1. MnPd2O6 (P-31m): rVV10 volume of the conventional unit cell (Z = 1) 102.4 Å³
2. Pb3O4 (trilead tetraoxide) (#55): DFT (LDA) volume of the conventional unit cell (14 atoms) 220.4 Å³
3. O6PbSnSrTi (#82): PET-OMat-S (machine-learned potential) volume of the conventional unit cell 262.3 Å³, number of formula units Z 2
4. Co4GeSi3Ta2 (#38): PET-OMat-S (machine-learned potential) volume of the conventional unit cell (20 atoms) 261.5 Å³
5. AlBGa2P4 (#38): GFN1-xTB (tight binding) volume of the conventional unit cell 313.4 Å³, number of formula units Z 2, volume per atom 19.59 Å³
6. V (vanadium metal) (#227): DFT-r2SCAN volume of the conventional unit cell 327.6 Å³, number of atoms in the cell 24
7. BaCu3Pt2 (#191): DFT-r2SCAN volume of the conventional unit cell (Z = 1) 107.1 Å³
8. TaSn2 (Fddd): DFT-r2SCAN volume of the conventional unit cell 1073 Å³, number of atoms in the cell 48
9. karrooite (magnesium dititanate) (#63): rigid-ion Morse (force field) volume of the conventional unit cell (32 atoms) 372.9 Å³
10. Zn2InRuO6 (R3): DFT-r2SCAN volume of the conventional unit cell (hexagonal axes) 331.2 Å³, number of atoms in the cell 30
11. Cl7MoRe (#36): r2SCAN+U+rVV10 volume of the conventional unit cell 995.0 Å³, number of formula units Z 4
12. Al3As2InN2 (#156): SOGGA volume of the conventional unit cell 138.8 Å³, number of formula units Z 1